At the DFT-PBEsol level, In5Zn2Hf4 [P2/m, monoclinic] shows a cell volume V (11 atoms) of 218.9 Å³.
According to DFT-r2SCAN, Ga2PSb [C2/m] has a conventional cell volume of 160.7 Å³ and a number of formula units Z of 2.
At the r²SCAN+U level, WCrZn2O6 [P2_1/c, monoclinic] shows a cell volume (20 atoms) of 203.0 Å³.
At the r²SCAN+U+rVV10 level, MoAg2TlBr8 [P-1, triclinic] shows a conventional cell volume (Z = 1) of 342.1 Å³.
At the r²SCAN+U level, ZrNiPr2O6 [P2_1/c, monoclinic] shows a volume of the conventional unit cell of 260.2 Å³, a number of atoms in the cell of 20 and a volume per atom of 13.01 Å³.
According to HSEsol, NiReB2 [Amm2, orthorhombic] has a unit cell volume (8 atoms) of 70.61 Å³ and a volume per atom of 8.827 Å³.
According to DFT-r2SCAN, Cs2TiBr4Cl2 [I4/mmm] has a cell volume of 610.0 Å³, a number of formula units Z of 2 and a volume per atom of 33.89 Å³.
At the DFT-r2SCAN level, Zn3MgO4 [Cmmm, orthorhombic] shows a volume of the conventional unit cell of 154.5 Å³, a number of formula units Z of 2 and a volume per atom of 9.658 Å³.